First-principles data

formula	symmetry	functional	remark	magnetic moment [μB/formula unit]
FeRuCo16	C2/m	HSE06	another spin order may be lower	34.30
KNa3Ga4Te8	Cc	r2SCAN+rVV10	-	0.00
GeAs2Se3	P4_12_12	r2SCAN+rVV10	-	0.00
Pb2LaCl2F5	Imm2	r2SCANh	-	0.00
Mg2SnO4	Cmmm	HSE06	-	0.00
SrVAlS4	P4/nbm	TASK	another spin order may be lower	2.00
InWO3	Fd-3m	r²SCAN	-	0.79
NaPrTe2	Fd-3m	r2SCAN+rVV10	4f moments left out	0.00
InTiF4	C2/c	r2SCAN+U	-	1.00
RbNiMn3O8	C2/m	r²SCAN	another spin order may be lower	10.00
AgCr2Te4	Fd-3m	r2SCAN+rVV10	-	5.64
half-Heusler HoAuSn	-	r²SCAN	4f moments left out	0.00
Li2ZnO2	P6_3/mmc	r2SCAN+rVV10	-	0.00
TiRuIrIn	R-3m	r²SCAN	-	0.00
Sc2Fe3Ir	R-3m	PBEsol	-	4.71
InAlTe3	Cc	r²SCAN	-	0.00